Calculated properties

ScTa$_2$C$_3$ (#71) was studied in r2SCAN, where its magnetization M equals 0.00 Bohr magnetons per atom.
HfFe$_6$P$_4$ (#187) was studied in r2SCAN, where its magnetization M equals 0.00 Bohr magnetons per atom.
Within r2SCAN, TlDy$_3$Te$_2$ (#71) (remark: 4f moments left out) is found to have a magnetization M of 0.00 Bohr magnetons per atom.
Within r2SCAN, NaAg2InF8 (I422) is found to have a magnetization M of 0.00 Bohr magnetons per atom.
α-strontium metatantalate was studied in r2SCAN, where its magnetization M equals 0.00 Bohr magnetons per atom.
Within r2SCAN, CaZnO$_2$ (#166) is found to have a magnetization M of 0.00 Bohr magnetons per atom.
TiVCr (#107) was studied in r2SCAN, where its magnetization M equals 0.00 Bohr magnetons per atom.
Within r2SCAN, Er2PtAu (Pmc21) (remark: 4f moments left out) is found to have a magnetization M of 0.00 Bohr magnetons per atom.
gallium(II) sulfide (#164) was studied in r2SCAN, where its magnetization M equals 0.00 Bohr magnetons per atom.
ZrMnB$_4$ (#55) was studied in r2SCAN, where its magnetization M equals 0.00 Bohr magnetons per atom.
Within HSE06, UFeGa$_5$ (#123) is found to have a magnetization M of 0.00 Bohr magnetons per atom.
Within r2SCAN+U, FeRhO$_4$ (#14) is found to have a magnetization M of 0.50 Bohr magnetons per atom.